compound, space group, method, result
RuRhSn4, I4/mcm, DFT-r2SCAN, interband imaginary permittivity ε″ at 3 eV 15; interband imaginary permittivity ε″ at 5 eV 15
Yb3AuIn3Ge2, P-62m, DFT-r2SCAN, interband imaginary permittivity ε″ at 0.5 eV 46; interband imaginary permittivity ε″ at 0.75 eV 43; interband imaginary permittivity ε″ at 1 eV 21; interband imaginary permittivity ε″ at 1.25 eV 18; interband imaginary permittivity ε″ at 1.5 eV 31; interband imaginary permittivity ε″ at 2 eV 27
Y4Bi2PSe, P2/m, r2SCAN+rVV10, interband imaginary permittivity ε″ at 3 eV 13; interband imaginary permittivity ε″ at 5 eV 8.8
Ba2SrLaO4, P2/m, DFT-r2SCAN, interband imaginary permittivity ε″ at 3 eV 0.34; interband imaginary permittivity ε″ at 5 eV 1.2
RhIrPt2, Pmm2, DFT-r2SCAN, interband imaginary permittivity ε″ at 0.5 eV 263; interband imaginary permittivity ε″ at 0.75 eV 159; interband imaginary permittivity ε″ at 1 eV 76; interband imaginary permittivity ε″ at 1.25 eV 52; interband imaginary permittivity ε″ at 1.5 eV 40; interband imaginary permittivity ε″ at 2 eV 27
Y2Zn3In3, Pmmm, DFT-r2SCAN, interband imaginary permittivity ε″ at 3 eV 10; interband imaginary permittivity ε″ at 5 eV 7.6
Nb14MoAl, P4/mmm, DFT-r2SCAN, interband imaginary permittivity ε″ at 3 eV 18; interband imaginary permittivity ε″ at 5 eV 17
Ca2S, R-3m, r2SCAN+rVV10, interband imaginary permittivity ε″ at 0.5 eV 29; interband imaginary permittivity ε″ at 0.75 eV 8.9; interband imaginary permittivity ε″ at 1 eV 8.3; interband imaginary permittivity ε″ at 1.25 eV 9.8; interband imaginary permittivity ε″ at 1.5 eV 8.8; interband imaginary permittivity ε″ at 2 eV 2.1